DFT results

crystal & space group & functional & linear specific heat coefficient at the r2SCAN level [mJ/(mol K²)] \\
\hline
IrSiTi & No. 62 & r2SCAN with the coupling to phonons & 10.50 \\
B₂Mg₂Pd & No. 187 & r2SCAN with the coupling to phonons & 4.67 \\
HSiSr & No. 166 & r2SCAN with the coupling to phonons & 1.62 \\
Lu₂RuZn & No. 123 & r2SCAN with the coupling to phonons & 7.42 \\